Simulation summary

With DFT (r2SCAN), we obtain for the Fe-Ir compound Fe7Ir (I4/mmm, #139) a logarithmic volume derivative of the magnetic moment of 0.49 and a bulk modulus of 198 GPa. Calculations on K2NaNiF6 (potassium sodium nickel fluoride) (I4/mmm, #139) with r2SCAN+U yield a logarithmic volume derivative of the magnetic moment of 0.15 and a bulk modulus of 52.7 GPa. Calculations on Co8IrS8 (cobalt iridium sulfide) (Fm-3m, #225) with DFT (r2SCAN) yield a logarithmic volume derivative of the magnetic moment of 20.3 and a bulk modulus of 122 GPa. With DFT (r2SCAN), we obtain for the Ba-Sr-Ca compound Ba12SrCa6 (R-3, #148) a logarithmic volume derivative of the magnetic moment of -0.14 and a bulk modulus of 10.1 GPa. Calculations on Zr2PdGa (Amm2) with DFT (r2SCAN) yield a logarithmic volume derivative of the magnetic moment of 5.32 and a bulk modulus of 128 GPa. With r2SCAN+rVV10, we obtain for Sr8Ga2O (strontium gallium oxide) (C2/m, #12) a logarithmic volume derivative of the magnetic moment of -0.39 and a bulk modulus of 19.2 GPa. With DFT (r2SCAN), we obtain for the Hf-Fe-Co compound Hf2FeCo (Fm-3m, #225) a logarithmic volume derivative of the magnetic moment of 2.14 and a bulk modulus of 157 GPa. Calculations on MgTaCoIr (F-43m) with DFT (r2SCAN) yield a logarithmic volume derivative of the magnetic moment of 1.16 and a bulk modulus of 197 GPa.